DFT results

* monoclinic FeV2O6 in C2/m: r2SCAN+U constant-volume heat capacity at 50 K 21.6 J/(mol K), constant-volume heat capacity at 100 K 67.5 J/(mol K), constant-volume heat capacity at 200 K 129.6 J/(mol K), constant-volume heat capacity at 298 K 163.8 J/(mol K), constant-volume heat capacity at 600 K 203.4 J/(mol K), constant-volume heat capacity at 1000 K 216.0 J/(mol K)
* hexagonal La3FeSiS7 in P63: DFT-r2SCAN constant-volume heat capacity at 50 K 80 J/(mol K), constant-volume heat capacity at 100 K 170 J/(mol K), constant-volume heat capacity at 200 K 246 J/(mol K), constant-volume heat capacity at 298 K 271 J/(mol K), constant-volume heat capacity at 600 K 292 J/(mol K), constant-volume heat capacity at 1000 K 296 J/(mol K)
* triclinic La2GeO4(CO3) in P-1: DFT-r2SCAN constant-volume heat capacity at 50 K 37 J/(mol K), constant-volume heat capacity at 100 K 96 J/(mol K), constant-volume heat capacity at 200 K 161 J/(mol K), constant-volume heat capacity at 298 K 196 J/(mol K), constant-volume heat capacity at 600 K 242 J/(mol K), constant-volume heat capacity at 1000 K 261 J/(mol K)
* monoclinic Mg2CdO3 in Cc: DFT-r2SCAN constant-volume heat capacity at 50 K 18.0 J/(mol K), constant-volume heat capacity at 100 K 43.2 J/(mol K), constant-volume heat capacity at 200 K 88.8 J/(mol K), constant-volume heat capacity at 298 K 114.6 J/(mol K), constant-volume heat capacity at 600 K 139.2 J/(mol K), constant-volume heat capacity at 1000 K 145.8 J/(mol K)
* orthorhombic CsPuTeO6 in Imma: DFT-r2SCAN constant-volume heat capacity at 50 K 47.7 J/(mol K), constant-volume heat capacity at 100 K 90.0 J/(mol K), constant-volume heat capacity at 200 K 148.5 J/(mol K), constant-volume heat capacity at 298 K 179.1 J/(mol K), constant-volume heat capacity at 600 K 210.6 J/(mol K), constant-volume heat capacity at 1000 K 218.7 J/(mol K)
* tetragonal TbCo2B2 in I4/mmm: DFT-r2SCAN constant-volume heat capacity at 50 K 16.0 J/(mol K), constant-volume heat capacity at 100 K 42.0 J/(mol K), constant-volume heat capacity at 200 K 77.5 J/(mol K), constant-volume heat capacity at 298 K 96.5 J/(mol K), constant-volume heat capacity at 600 K 116.0 J/(mol K), constant-volume heat capacity at 1000 K 121.5 J/(mol K)
* hexagonal ScHBrCl in P63mc: r2SCAN+rVV10 constant-volume heat capacity at 50 K 16.4 J/(mol K), constant-volume heat capacity at 100 K 43.2 J/(mol K), constant-volume heat capacity at 200 K 64.4 J/(mol K), constant-volume heat capacity at 298 K 72.8 J/(mol K), constant-volume heat capacity at 600 K 87.6 J/(mol K), constant-volume heat capacity at 1000 K 94.4 J/(mol K)
* orthorhombic K2CrCl5·H2O in Pnma: r2SCAN+U constant-volume heat capacity at 50 K 79 J/(mol K), constant-volume heat capacity at 100 K 145 J/(mol K), constant-volume heat capacity at 200 K 201 J/(mol K), constant-volume heat capacity at 298 K 222 J/(mol K), constant-volume heat capacity at 600 K 244 J/(mol K), constant-volume heat capacity at 1000 K 255 J/(mol K)
* Ba3Hf2ZrO9 in P-3m1: DFT-r2SCAN constant-volume heat capacity at 50 K 75 J/(mol K), constant-volume heat capacity at 100 K 168 J/(mol K), constant-volume heat capacity at 200 K 267 J/(mol K), constant-volume heat capacity at 298 K 312 J/(mol K), constant-volume heat capacity at 600 K 356 J/(mol K), constant-volume heat capacity at 1000 K 368 J/(mol K)
* orthorhombic Cu2MnSiS4 in Pmn21: DFT-r2SCAN constant-volume heat capacity at 50 K 47.2 J/(mol K), constant-volume heat capacity at 100 K 97.6 J/(mol K), constant-volume heat capacity at 200 K 153.6 J/(mol K), constant-volume heat capacity at 298 K 175.2 J/(mol K), constant-volume heat capacity at 600 K 192.8 J/(mol K), constant-volume heat capacity at 1000 K 196.8 J/(mol K)
* tetragonal C8H4CuN4NiS4 in P42/mmc: r2SCAN+rVV10 constant-volume heat capacity at 50 K 57 J/(mol K), constant-volume heat capacity at 100 K 117 J/(mol K), constant-volume heat capacity at 200 K 207 J/(mol K), constant-volume heat capacity at 298 K 275 J/(mol K), constant-volume heat capacity at 600 K 403 J/(mol K), constant-volume heat capacity at 1000 K 471 J/(mol K)
* orthorhombic Si2Te in Cmcm: r2SCAN+rVV10 constant-volume heat capacity at 50 K 20.7 J/(mol K), constant-volume heat capacity at 100 K 35.7 J/(mol K), constant-volume heat capacity at 200 K 55.5 J/(mol K), constant-volume heat capacity at 298 K 64.2 J/(mol K), constant-volume heat capacity at 600 K 72.0 J/(mol K), constant-volume heat capacity at 1000 K 73.8 J/(mol K)
* RbHo2Cu3S5 in Cmcm: DFT-r2SCAN constant-volume heat capacity at 50 K 96 J/(mol K), constant-volume heat capacity at 100 K 175 J/(mol K), constant-volume heat capacity at 200 K 238 J/(mol K), constant-volume heat capacity at 298 K 256 J/(mol K), constant-volume heat capacity at 600 K 270 J/(mol K), constant-volume heat capacity at 1000 K 273 J/(mol K)
* tetragonal Hf3GeO8 in I-42m: DFT-r2SCAN constant-volume heat capacity at 50 K 34 J/(mol K), constant-volume heat capacity at 100 K 89 J/(mol K), constant-volume heat capacity at 200 K 172 J/(mol K), constant-volume heat capacity at 298 K 220 J/(mol K), constant-volume heat capacity at 600 K 274 J/(mol K), constant-volume heat capacity at 1000 K 289 J/(mol K)
* orthorhombic Ag2Se (silver selenide) in Pnma: DFT-r2SCAN constant-volume heat capacity at 50 K 45.0 J/(mol K), constant-volume heat capacity at 100 K 64.2 J/(mol K), constant-volume heat capacity at 200 K 71.7 J/(mol K), constant-volume heat capacity at 298 K 73.5 J/(mol K), constant-volume heat capacity at 600 K 74.4 J/(mol K), constant-volume heat capacity at 1000 K 74.7 J/(mol K) [experiment: Ag2Se (P212121): heat capacity = 81.76 J/(mol K) (298 K)]
* Rb3PdH5 in P4/mbm: DFT-r2SCAN constant-volume heat capacity at 50 K 73.8 J/(mol K), constant-volume heat capacity at 100 K 98.1 J/(mol K), constant-volume heat capacity at 200 K 125.1 J/(mol K), constant-volume heat capacity at 298 K 147.6 J/(mol K), constant-volume heat capacity at 600 K 185.4 J/(mol K), constant-volume heat capacity at 1000 K 205.2 J/(mol K)